DFT results

r²SCAN+rVV10 with HSE06 band edges gives O on Sb's site in SrLaSbTe (space group R3m) (in the growth that favours it most) an E<sub>form</sub> (E<sub>F</sub> at midgap) of 0.77 eV. r²SCAN+rVV10 with HSE06 band edges gives arsenic on the selenium site in rhombohedral HgInAsSe (space group R3m) (under the most favorable growth conditions for the defect) an E<sub>form</sub> (E<sub>F</sub> at midgap) of 0.71 eV.